Calculated properties

SrCaZn2 [Pmc21] by r²SCAN -> Zn–Zn nearest-neighbor distance 2.55 angstrom, first-neighbor distance r(Ca–Zn) 3.15 angstrom, first-neighbor distance r(Sr–Zn) 3.29 angstrom
Rb₂ZrTe₃ [C2/c] by r2SCAN+rVV10 -> Rb 4p orbital occupancy per atom 6.0, centroid of the occupied Rb 4p PDOS (E_VBM = 0) -11.25 eV, Zr 4d orbital occupancy per atom 2.8, Te 5s orbital occupancy per atom 1.8, centroid of the occupied Te 5s PDOS (E_VBM = 0) -10.08 eV, Te 5p orbital occupancy per atom 4.8
Sr2NbO4 [I4/mmm], neutral O vacancy (next to 1 Nb), 35-atom cell by PBEsol+DMFT -> largest long-lived d-shell local moment in the paramagnetic state 1.023 μ_B, largest instantaneous d-shell moment m_inst 1.827 μ_B
rhombohedral LiRhO₂(0001) with a hexagonal NbB₂(0001) overlayer by r2SCAN+rVV10 (remark: this method failed a lab check: work of separation) -> work of separation 1.49 J m-2
TiNbWAl [P4mm] by BEEF-vdW -> D(E) averaged from about 0.2 eV below to about 0.2 eV above EF 0.583 states/eV per atom, mean magnitude of the group velocity on the Fermi surface 2.664 10⁵ m/s
K2NiAlO4 [I-4] by r2SCAN+U -> largest atomic magnetic moment 1.96 μ_B, volume magnetization μ0M 0.30 T, energy change from FM to the most stable non-FM ordering 2 meV per magnetic atom
tetragonal MoSi₂(001) with a body-centered cubic Nb(110) overlayer by r2SCAN+rVV10 -> work of separation 4.40 J m-2, shortest film–substrate distance 2.41 angstrom, work function difference (Nb minus MoSi₂) 0.105 eV
CaCuZnMnSe₄ [P3m1] by r²SCAN (remark: the magnetic order is undecided) -> largest atomic magnetic moment 4.26 μ_B, volume magnetization μ0M 0.00 T, magnitude of the spin polarization at the Fermi level 0.00 %, energy change from FM to the most stable non-FM ordering -95 meV per magnetic atom
vertical WSeTe/MoSSe heterostructure of monolayers by HSE06 with r2SCAN's spin-orbit shift -> calculated Eg(MoSSe) 1.938 eV, calculated Eg(WSeTe) 1.493 eV
antifluorite dirubidium telluride by r2SCAN+rVV10 -> shear modulus 5 GPa, elastic modulus (E) 14 GPa
monoclinic Cu₂SiSe₃(010) with a hexagonal TaSi₂(101̄0) overlayer by r2SCAN+rVV10 (remark: this method failed a lab check: work of separation) -> work of separation 1.76 J m-2
KMnMo₂O₈ [P1̄] by r2SCAN+U shifted to the HSE06 gap -> principal refractive index at 589 nm (axis inclined 44° to c) 1.92, 589 nm refractive index along an indicatrix axis inclined at 35° to a 1.96, refractive index at 589 nm for light polarized at 50° to b 1.99